Computed values

[r²SCAN+rVV10] P41212 MgAs4(100) on P63/mmc WS2(0001): work of separation = 0.242 J/m², shortest distance across = 2.62 Å, interface dipole = 0.0390 eV
[r²SCAN+rVV10] I4mm Pb2ZrTiO6(110) [perovskite (100)] on F-43m TiPtGe(100): work of separation = 2.07 J/m², shortest distance across = 1.90 Å, interface dipole = -1.53 eV